DFT results

Formula, Space group, Method, Result
Co2FeGe, Pm-3m, PET-OMat-S (machine-learned potential), cell volume 190.4 Å³; number of atoms in the cell 16
HfZrAu2, Pmmm, LDA, cell volume 72.92 Å³; number of atoms in the cell 4; volume per atom 18.23 Å³
CdZn3Se4, P-43m, r2SCAN+rVV10, cell volume 190.6 Å³; number of formula units Z 1
HfTiCN, R3m, MACE-MPA-0 (machine-learned potential), "cell volume (hexagonal axes, 12 atoms) 132.0 Å³"
LuY3H4, Fm-3m, r²SCAN, cell volume (Z = 8) 1069 Å³
Ge3SnS2Se2, Pmm2, r²SCAN, cell volume 186.4 Å³; number of formula units Z 1; volume per atom 23.30 Å³
CaTiIr2, P4/mmm, r²SCAN, cell volume 68.26 Å³; number of atoms in the cell 4
InGa3P3Sb, Pm, PET-OMat-S (machine-learned potential), cell volume 195.9 Å³; number of formula units Z 1; volume per atom 24.48 Å³
ScInS2, R3m, r²SCAN, "cell volume (hexagonal axes, 12 atoms) 272.8 Å³"
ScRh2Ga, Cmcm, MACE-MPA-0 (machine-learned potential), cell volume (16 atoms) 253.1 Å³; volume per atom 15.82 Å³
scheelite-type KTcO4, I41/a, SevenNet-0 (machine-learned potential), cell volume (24 atoms) 439.0 Å³; volume per atom 18.29 Å³
GdIrSi3, I4mm, MACE-MPA-0 (machine-learned potential), cell volume 173.7 Å³; number of formula units Z 2